DFT results

Compound  Symmetry  Functional  Volume of the unit cell [Å³]  Number of formula units Z  Volume per atom [Å³]
SiGe  P6$_{3}$/mmc  PBE  73.17  2  18.29